r²SCAN+U run on Pb2CoWO6 (C2/m) finished: magnetic moment per formula unit = 0.00 μB
r²SCAN+rVV10 run on MoMn3AlAs4 (P21/m) (remark: the magnetic order is undecided) finished: magnetic moment per formula unit = 3.81 μB
r²SCAN+rVV10 run on Ag2Cu4Ta2TeSe7 (Cm) finished: magnetic moment per formula unit = 0.00 μB
DFT (r2SCAN) run on Rb2Mn5O10 (C2/m) finished: magnetic moment per formula unit = 0.00 μB
DFT (r2SCAN) run on norbergite (Mg₃SiO₄F₂) finished: magnetic moment per formula unit = 0.00 μB
DFT (r2SCAN) run on Ca3RuO6 (P21/c) finished: magnetic moment per formula unit = 2.0 μB
DFT (PBE) run on Rb5GaSe4 (P21/m) finished: magnetic moment per formula unit = 0.00 μB
r²SCAN+rVV10 run on TaO₂(ClO₂) (Pc) finished: magnetic moment per formula unit = 0.00 μB